Formula, Space group, experiment, Functional, Remark, Formation energy per atom [eV/atom]
N1 Nb1 Zn1, Pnma, -, r2SCAN, -, -0.5
S1 Y6 Zn2, P21/c, -, r2SCAN, -, -0.7
La3 Na4 Te8 Y1, R-3m, -, r²SCAN+rVV10, -, -1.6
Mn5 Mo1 V6, Immm, -, r2SCAN, -, -0.2
Sr2La2ZnW2O12, R-3m, -, SOGGA, doubtful: it includes the strain energy of another functional's geometry, -2.7
Cd6ZnS2Se5, R3m, -, HSE06, -, -0.8
D019 Ti3Al, -, formation enthalpy -101.2 kJ/mol (from fcc Al and alpha-Ti), LDA, doubtful: it includes the strain energy of another functional's geometry, -0.3
Hf2InN2, P2/m, -, LDA, -, -1.5
B1 Mg2, P-3m1, -, r2SCAN, -, -0.1
Ge3 Y3 Zn1, C2/m, -, r2SCAN, -, -0.8
N5 Ru2 Ta2 V1, P-6m2, -, HSE06, doubtful: it includes the strain energy of another functional's geometry, -0.3
Al1 Cl6 Co1, C2, -, r²SCAN+U+rVV10, -, -1.2